{"formula": "BiSbTe3", "sg": "C2/m", "xc": "r2SCAN+D3(BJ)", "cell volume V [Å³]": 689.2, "number of formula units Z": 4}
{"formula": "La2RhGa", "sg": "Amm2", "xc": "DFT-r2SCAN", "cell volume [Å³]": 206.1, "number of formula units Z": 2, "volume per atom [Å³]": 25.76}
{"formula": "Na2ZrO3", "sg": "C2/c", "xc": "DFT-r2SCAN", "cell volume (48 atoms) [Å³]": 595.7, "volume per atom [Å³]": 12.41}
{"formula": "Zn3Ga2Se6", "sg": "R3", "xc": "DFT-r2SCAN", "unit-cell volume (hexagonal axes, 33 atoms) [Å³]": 790.4}
{"formula": "LiBeAs", "sg": "P4/nmm", "xc": "DFT (LDA)", "cell volume V [Å³]": 81.65, "number of formula units Z": 2, "volume per atom [Å³]": 13.61}
{"formula": "zirconium diselenide (ZrSe2)", "sg": "P21/c", "xc": "DFT (LDA)", "unit cell volume [Å³]": 266.2, "number of formula units Z": 4}
{"formula": "KP3O8", "sg": "P-3", "xc": "DFT-r2SCAN", "cell volume [Å³]": 148.7, "number of formula units Z": 1}
{"formula": "Ta2Pt2AlIn", "sg": "P-4m2", "xc": "DFT-PBEsol", "cell volume V [Å³]": 113.6, "number of formula units Z": 1}
{"formula": "CuCdGaS3", "sg": "C2221", "xc": "HSE06+D3", "volume of the unit cell [Å³]": 483.6, "number of atoms in the cell": 24}
{"formula": "gamma-gallium selenide", "xc": "MACE-MPA-0+D3(BJ) (machine-learned potential)", "volume of the unit cell (hexagonal axes) [Å³]": 295.0, "number of formula units Z": 6}
{"formula": "Au3In", "sg": "Pm-3m", "xc": "r2SCAN-L", "cell volume (Z = 1) [Å³]": 75.94, "volume per atom [Å³]": 18.98}
{"formula": "SnVS3Se", "sg": "P3m1", "xc": "r2SCAN+rVV10", "volume of the unit cell (6 atoms) [Å³]": 127.1, "volume per atom [Å³]": 21.19}